First-principles data

TlCoOsO6 [P312]; r2SCAN+U; formation energy relative to the convex hull 93 meV per atom; D(E_F) 0.39 per eV per atom; band value of the electronic specific heat coefficient 8.28 mJ/(mol K²); crystallographic density D_x 8.66 g cm⁻³; ΔH_f (incl. SOC) -1.060 eV per atom
SrNi4Sn2 [I4/mcm]; DFT (r2SCAN); formation energy relative to the convex hull 17 meV per atom; atomization energy per atom 4.13 eV per atom; D(E_F) 0.66 per eV per atom; band value of the electronic specific heat coefficient 10.92 mJ/(mol K²); crystallographic density D_x 7.84 g cm⁻³; ΔH_f (incl. SOC) -0.287 eV per atom
Ca3Pt8Ga [R3m]; DFT (r2SCAN); formation energy relative to the convex hull 64 meV per atom; atomization energy per atom 5.39 eV per atom; D(E_F) 0.43 per eV per atom; band value of the electronic specific heat coefficient 12.1 mJ/(mol K²); crystallographic density D_x 13.15 g cm⁻³; ΔH_f (incl. SOC) -0.820 eV per atom
Ta11O2 [P1]; DFT (r2SCAN); formation energy relative to the convex hull 67 meV per atom; atomization energy per atom 7.78 eV per atom; D(E_F) 0.60 per eV per atom; band value of the electronic specific heat coefficient 18.5 mJ/(mol K²); crystallographic density D_x 16.05 g cm⁻³; ΔH_f (incl. SOC) -0.614 eV per atom
Hf3FeGa3Ge2 [P-62m]; DFT (r2SCAN); formation energy relative to the convex hull 121 meV per atom; atomization energy per atom 4.85 eV per atom; D(E_F) 0.48 per eV per atom; band value of the electronic specific heat coefficient 10.26 mJ/(mol K²); crystallographic density D_x 10.55 g cm⁻³; ΔH_f (incl. SOC) -0.405 eV per atom
FeNi4Rh [P6/mmm]; DFT (r2SCAN); formation energy relative to the convex hull 75 meV per atom; atomization energy per atom 4.80 eV per atom; D(E_F) 0.64 per eV per atom; band value of the electronic specific heat coefficient 9.12 mJ/(mol K²); crystallographic density D_x 9.45 g cm⁻³
V7Al45 [C2/m]; DFT (r2SCAN); formation energy relative to the convex hull 17 meV per atom; atomization energy per atom 3.90 eV per atom; D(E_F) 0.38 per eV per atom; band value of the electronic specific heat coefficient 46.3 mJ/(mol K²); crystallographic density D_x 3.17 g cm⁻³; vs experiment: density 3.099 g/cm³ (X-ray)
La6AuTe2 [P-62m]; r2SCAN+rVV10; formation energy relative to the convex hull 19 meV per atom; atomization energy per atom 4.81 eV per atom; D(E_F) 0.84 per eV per atom; band value of the electronic specific heat coefficient 17.82 mJ/(mol K²); crystallographic density D_x 7.52 g cm⁻³; ΔH_f (incl. SOC) -1.014 eV per atom